DFT results

With r²SCAN+rVV10, we obtain for the (100) surface of Sc2SnTe4 (space group C2/m) a surface ionization potential (IP) of 4.46 eV.